DFT results

MACE-MPA-0 (machine-learned potential) gives WMo2Ni (P4/mmm) a volume of 14.5 Å3/atom. r²SCAN + SOC gives holes in D023 Pd3In (remark: The undoped crystal's own electrons and holes change the coefficient by 10 μV/K or more up to 10²¹ per cm³ at 300 K, up to 10²¹ at 600 K and up to 10²¹ at 900 K, and the second set's often at heavier doping and lower temperature too. Those values, of which some even have their sign reversed, hang on the overlap, and on giving electrons and holes the same relaxation time) a thermopower at 300 K for a doping level of 1e+18 cm⁻³ of 5 uV/K, a thermopower at 300 K for a doping level of 1e+19 cm⁻³ of 5 uV/K, a thermopower at 300 K for a doping level of 1e+20 cm⁻³ of 4 uV/K and a thermopower at 300 K for a doping level of 1e+21 cm⁻³ of -3 uV/K.